Simulation summary

Within r²SCAN+U, MgMn2(PO4)2 (space group No. 38) is found to have an electron mass (along b) of 0.46 m_e, an electron mass (along c) of 0.48 m_e and an electron mass (along a) of 0.49 m_e.
Within r2SCAN, Mg4Pt5Sb4 (space group No. 160) is found to have a calculated band gap of 0.0 eV.